formula & symmetry & case & theory & remark & result \\
\hline
hexagonal lanthanum sesquioxide & P-3m1 & Hf-Sr pair (Hf_{La}–Sr_{La}) & PBE0 & - & E_b ((Hf_{La}-Sr_{La})^{+} from Hf_{La}^{+} + Sr_{La}^{0}, energy released on pairing) 0.48 eV; E_b ((Hf_{La}-Sr_{La})^{0} from Hf_{La}^{+} + Sr_{La}^{-}, energy released on pairing) 0.20 eV \\
Pt3MnY2Si4 & P-4m2 & - & SevenNet-0 (machine-learned potential) & - & formation energy per atom -0.99 eV/atom \\
Al2Ca4Si2O11 & C2 & - & DFT (r2SCAN) & - & r2SCAN-BTE κ_l ∥ a at room temperature 3.76 W/(m·K); component of the lattice thermal conductivity tensor along b at room temperature (DFT-r2SCAN, BTE) 3.21 W/(m·K); lattice thermal conductivity along [001] at room temperature obtained by solving the BTE with r2SCAN force constants 3.63 W/(m·K); phonon mean free path at which the normalized cumulative κ_L reaches 0.5 (BTE with r2SCAN, T = 300 K) 9.6 nm; isotope-pure κ_ph at room temperature, averaged over directions (BTE, r2SCAN) 3.50 W/(m·K); relative weight of four-phonon processes in the scattering of heat-conducting phonons at room temperature (r2SCAN Boltzmann transport) 12.7 % \\
CdTe (100) (F-43m) with an Y2SiO5 (10-1) (C2/c) overlayer & - & - & r2SCAN+rVV10 with HSE06 band edges & - & E_v(Y2SiO5) - E_v(CdTe) -3.04 eV; E_c(Y2SiO5) - E_c(CdTe) 2.23 eV \\
SnAu2La2 & Immm & - & DFT (r2SCAN) & - & ε_2 at 0.5 eV excluding the intraband (Drude) term 76; ε_2 at 0.75 eV excluding the intraband (Drude) term 40; ε_2 at 1 eV excluding the intraband (Drude) term 23; ε_2 at 1.25 eV excluding the intraband (Drude) term 23; ε_2 at 1.5 eV excluding the intraband (Drude) term 23; ε_2 at 2 eV excluding the intraband (Drude) term 14 \\
PtNiSi2 & P21/m & - & DFT (r2SCAN) & - & free-carrier plasma energy without interband screening 4.72 eV; smallest principal value of unscreened ħω_p 4.16 eV; lowest plasmon excitation energy 20.48 eV; percentage of solar radiation absorbed by an opaque slab 50 %; VLT (10 nm film) 28 %; spectral width of the hyperbolic regime 0.00 eV \\
orthorhombic magnesium silicon nitride(100) surface & - & - & DD-RSH-CAM, as a correction to r2SCAN+rVV10 & - & E_vac − E_CBM (DD-RSH-CAM) 0.31 eV; surface ionisation potential of the most stable crystal face calculated with DD-RSH-CAM 6.80 eV \\
TiSi2 (021) (Cmcm)/BN (110) (F-43m) interface & - & - & r2SCAN+rVV10 with HSE06 band edges & this method failed a lab check: a barrier's change between two metals on one substrate & barrier height Φ_Bn 2.86 eV; barrier height Φ_Bp 2.93 eV \\